[r2SCAN+rVV10] rock-salt CaSe (space group Fm-3m): cell volume V = 206.2 Å³, number of atoms in the cell = 8
[DFT (PBEsol)] Cd2STe (space group No. 166): cell volume V (hexagonal axes) = 280.1 Å³, number of formula units Z = 3
[DFT (r2SCAN)] Mg2RhGa3 intermetallic (space group No. 194): cell volume V = 196.4 Å³, number of atoms in the cell = 12
[DFT (PBE)] sodium lithium copper oxide NaLiCu2O4 (space group No. 2): cell volume V = 88.22 Å³, number of formula units Z = 1
[DFT (PBEsol)] aluminum gallium nitride AlGa3N4 (space group No. 38): cell volume V = 186.2 Å³, number of formula units Z = 2
[DFT (PBEsol)] SnSiO4 (space group Cmmm): cell volume V (12 atoms) = 119.2 Å³
[HSEsol] Ca6N2Te3 (space group No. 167): cell volume V (hexagonal axes, Z = 6) = 1597 Å³, volume per atom = 24.19 Å³
[hybrid DFT (HSE06)] defect chalcopyrite CdIn2Te4 (space group No. 82): cell volume V (14 atoms) = 507.9 Å³
[optB86b-vdW] γ-InSe: cell volume V (hexagonal axes, Z = 6) = 356.4 Å³
[PET-OMat-S (machine-learned potential)] LaPdGa2Si (space group I4mm): cell volume V = 198.1 Å³, number of formula units Z = 2
[DFT (PBEsol)] manganese palladium telluride MnPdTe2 (space group No. 164): cell volume V (Z = 1) = 83.97 Å³, volume per atom = 20.99 Å³
[PET-OMat-S (machine-learned potential)] MgAg2SiTe3S (space group P1): cell volume V = 233.4 Å³, number of formula units Z = 1
[AM05] Si5C3Ge2 (space group R3m): cell volume V (hexagonal axes) = 463.4 Å³, number of atoms in the cell = 30
[PET-OMat-S (machine-learned potential)] FeCoNi intermetallic (space group No. 44): cell volume V (6 atoms) = 66.53 Å³, volume per atom = 11.09 Å³
[BEEF-vdW] W3MoRh2 (space group Fmm2): cell volume V = 384.9 Å³, number of formula units Z = 4
[DFT (r2SCAN)] Sr2IrInN (space group P4/mmm): cell volume V (5 atoms) = 117.4 Å³
[hybrid DFT (HSE06)] MoPd7 intermetallic (space group No. 139): cell volume V = 237.2 Å³, number of atoms in the cell = 16, volume per atom = 14.83 Å³
[PET-MAD-S 1.6 (machine-learned potential)] Pt4SiPb3 (space group Pm) (remark: doubtful: it relaxed to a cell whose proportions differ from the given one's by over 8%): cell volume V (8 atoms) = 166.1 Å³
[DFT (r2SCAN)] Sc6CP2 (space group P21/c): cell volume V = 335.9 Å³, number of formula units Z = 2
[SevenNet-0 (machine-learned potential)] thorium selenide ThSe2 (space group No. 62): cell volume V = 309.0 Å³, number of formula units Z = 4
[SG4] TaNiCu intermetallic (space group No. 187): cell volume V (Z = 1) = 39.05 Å³
[DFT (PBE)] FeAsCl (space group No. 31): cell volume V (Z = 2) = 100.6 Å³
[PET-OMat-S (machine-learned potential)] FeCo4Pt intermetallic (space group No. 191): cell volume V = 72.20 Å³, number of formula units Z = 1, volume per atom = 12.03 Å³
[MACE-MPA-0 (machine-learned potential)] WAu3 (space group P4/nmm): cell volume V (8 atoms) = 141.5 Å³, volume per atom = 17.69 Å³